With r2SCAN, we obtain for Pd3Pt4Ag2 [#156] a magnetic moment of 0.00 μB per atom.
With HSE06, we obtain for ErMn2Si2 [#139] a magnetic moment of 2.08 μB per atom.
Calculations on PbGa2NpCl8 [#10] with r2SCAN+rVV10 yield a magnetic moment of 0.00 μB per atom.
With r2SCAN, we obtain for V4Ru4Pt5 [#87] a magnetic moment of 0.22 μB per atom.